First-principles data

Formula & Symmetry & Theory & Poisson's ratio (Hill average) & Longitudinal speed of sound in a polycrystal [km/s] & Transverse speed of sound in a polycrystal [km/s] & Elastic Debye temperature [K] \\
\hline
cubic V3PtN & Pm-3m & GGA-PBEsol & 0.282 & 6.696 & 3.687 & 538.1 \\
cubic HfCo4Zn & F-43m & SevenNet-l3i5 (machine-learned potential) & 0.350 & 5.007 & 2.404 & 345.1 \\
cubic Nb3Pd & Pm-3n & DFT-LDA & 0.343 & 5.772 & 2.824 & 368.9 \\
cubic LiMoOsIn & F-43m & HSE06 hybrid DFT & 0.381 & 4.797 & 2.106 & 286.9 \\